Computed values

Calculations on Bi$_2$CoTe$_5$ in P1 with r2SCAN+rVV10 yield a cell volume (Z = 10) of 2474 Å³.
Calculations on Sc$_2$CuIn$_3$ in Pmm2 with DFT (r2SCAN) yield a unit cell volume (6 atoms) of 125.4 Å³.
With PET-OMat-S+D3(BJ) (machine-learned potential), we obtain for tellurium(IV) oxide in P4$_2$/mbc a volume of the conventional unit cell (24 atoms) of 387.5 Å³.
With DFT (PBEsol), we obtain for MgGeCS in Pmm2 a cell volume (Z = 1) of 66.96 Å³.
With hybrid DFT (HSE06), we obtain for CsGaBiH in P3m1 a volume of the conventional unit cell (4 atoms) of 121.0 Å³.
With SevenNet-0 (machine-learned potential), we obtain for K2YInO4 in P2/m a volume of the conventional unit cell (Z = 1) of 127.0 Å³.
Calculations on NiPt$_3$Zn$_2$H$_2$ in P$\bar{3}$m1 with DFT (r2SCAN) yield a volume of the unit cell (Z = 1) of 89.60 Å³.
With DFT (r2SCAN), we obtain for BaAgSeF in P4/nmm a cell volume of 179.9 Å³, a number of atoms in the cell of 8 and a volume per atom of 22.49 Å³.